Simulation summary

KCo2Te2 (I4/mmm)
functional: DFT-r2SCAN
remark: the magnetic order is undecided
total magnetic moment: 0.00 μB/formula unit